Q: What does r2SCAN with spin–orbit coupling give for K4Y3ScSe8 (R-3m, rhombohedral)?
A: The r2SCAN Eg w/ SOC is 1.93 eV.

Task: estimate the SevenNet-0 (machine-learned potential) result for the (110) face of Mo3Ge2Si4 (I4/mmm, tetragonal) (t_film = 9.1 Å).
Answer: surface energy γ 0.9 J m⁻²